Computed values

Crystal, Symmetry, Functional, Result
AgCu5, P4/mmm, r²SCAN, unit-cell volume 74.70 Å³; number of atoms in the cell 6
Li2SiSeS2, Cc, r²SCAN, unit-cell volume 496.3 Å³; number of atoms in the cell 24
CaS2, Pna21, r²SCAN+D3(BJ), unit-cell volume (12 atoms) 267.1 Å³
GeSiC, P3m1, PBEsol, unit-cell volume 82.67 Å³; number of formula units Z 2